Computed values

formula, symmetry, theory, remark, result
orthorhombic CsNdZnTe3, "Cmcm, no. 63", r2SCAN+rVV10, -, volume of the conventional unit cell 890.2 Å³; number of formula units Z 4
hexagonal BaTa2WSe6, "P6322, no. 182", r2SCAN+rVV10, -, volume of the conventional unit cell (Z = 2) 502.8 Å³
orthorhombic MnNi3Se2S2, "Cmm2, no. 35", DFT-PBEsol, -, volume of the conventional unit cell 275.6 Å³; number of atoms in the cell 16; volume per atom 17.23 Å³
cubic RbFe2F6, "Fd-3m, no. 227", r2SCAN+rVV10, -, volume of the conventional unit cell 1102 Å³; number of formula units Z 8
monoclinic Pt5S4, "P21/c, no. 14", DFT-r2SCAN, -, volume of the conventional unit cell 303.5 Å³; number of formula units Z 2
orthorhombic CrPd2, "Cmcm, no. 63", DFT-PBEsol, not the ground state, volume of the conventional unit cell 168.6 Å³; number of formula units Z 4
orthorhombic CuAlSnSe4, "Imma, no. 74", MACE-MPA-0 (machine-learned potential), -, volume of the conventional unit cell (28 atoms) 634.8 Å³
orthorhombic SrZrO3, "C2221, no. 20", DFT-r2SCAN, -, volume of the conventional unit cell (40 atoms) 596.0 Å³; volume per atom 14.90 Å³
tetragonal W7Nb, "P-4m2, no. 115", LAK, -, volume of the conventional unit cell (8 atoms) 133.4 Å³; volume per atom 16.68 Å³
monoclinic CsRuNb2S3, "Pm, no. 6", r2SCAN+rVV10, -, volume of the conventional unit cell (Z = 2) 335.2 Å³
monoclinic Nd2Cd5S8, "P2/m, no. 10", DFT-r2SCAN, -, volume of the conventional unit cell 392.2 Å³; number of atoms in the cell 15
NaLuSiO4, Pnma, DFT-HSE06, -, volume of the conventional unit cell (28 atoms) 357.0 Å³
orthorhombic La2InS4Cl, "Pbam, no. 55", r2SCAN+rVV10, -, volume of the conventional unit cell 358.7 Å³; number of formula units Z 2
orthorhombic NiCu, "Amm2, no. 38", DFT-PBEsol, -, volume of the conventional unit cell (Z = 2) 43.19 Å³
MgZnSc4O8, F-43m, DFT-r2SCAN, -, volume of the conventional unit cell 671.3 Å³; number of formula units Z 4; volume per atom 11.99 Å³
rhombohedral La2CCl, "R-3m, no. 166", DFT-r2SCAN, -, volume of the conventional unit cell (hexagonal axes) 284.2 Å³; number of formula units Z 3; volume per atom 23.68 Å³
monoclinic PdPtNi2Si4, "Pm, no. 6", DFT-r2SCAN, -, volume of the conventional unit cell (Z = 1) 108.1 Å³; volume per atom 13.52 Å³
rhombohedral CdNiMn2O6, "R3, no. 146", r2SCANh, -, volume of the conventional unit cell (hexagonal axes) 305.1 Å³; number of formula units Z 3
rhombohedral BaMg8As6, "R-3, no. 148", DFT-PBEsol, -, volume of the conventional unit cell (hexagonal axes) 1036 Å³; number of formula units Z 3; volume per atom 23.02 Å³
monoclinic SnCdZn2O4, "Pm, no. 6", DFT-PBE, -, volume of the conventional unit cell (8 atoms) 116.5 Å³; volume per atom 14.56 Å³
LaH2F, P6/mmm, DFT-PBE, -, volume of the conventional unit cell (Z = 1) 70.65 Å³; volume per atom 17.66 Å³
trigonal Cs2LiVI6, "P-3m1, no. 164", vdW-DF2, -, volume of the conventional unit cell 418.8 Å³; number of formula units Z 1; volume per atom 41.88 Å³
orthorhombic Cs2Pb2Cl3IBr2, "Pmm2, no. 25", DFT-r2SCAN, -, volume of the conventional unit cell 407.5 Å³; number of formula units Z 1; volume per atom 40.75 Å³
rhombohedral NaLiTaNbO6, "R3, no. 146", MACE-MPA-0 (machine-learned potential), -, volume of the conventional unit cell (hexagonal axes) 354.8 Å³; number of formula units Z 3; volume per atom 11.83 Å³
cubic Ca15MnS16, "Im-3m, no. 229", DFT-r2SCAN, -, volume of the conventional unit cell (Z = 2) 1456 Å³
tetragonal Cu3SbTe4, "I-42m, no. 121", r2SCAN+rVV10, -, volume of the conventional unit cell 438.9 Å³; number of atoms in the cell 16; volume per atom 27.43 Å³
beta-cristobalite SiO2, I-42d, DFT-PBEsol, -, volume of the conventional unit cell 181.6 Å³; number of formula units Z 4; volume per atom 15.13 Å³
hexagonal SrScZrN3, "P63mc, no. 186", DFT-r2SCAN, -, volume of the conventional unit cell 161.8 Å³; number of formula units Z 2
monoclinic LuY4Co4Al3, "Pm, no. 6", DFT-r2SCAN, -, volume of the conventional unit cell 232.6 Å³; number of atoms in the cell 12
trigonal Ge3Si, "P3m1, no. 156", CHGNet 0.3.0 (machine-learned potential), -, volume of the conventional unit cell 183.2 Å³; number of formula units Z 2; volume per atom 22.90 Å³
hexagonal CePd2Zn3, "P6/mmm, no. 191", DFT-r2SCAN, -, volume of the conventional unit cell (6 atoms) 104.9 Å³
trigonal CaV2PdO8, "P-3, no. 147", DFT-PBEsol, -, volume of the conventional unit cell (Z = 1) 161.4 Å³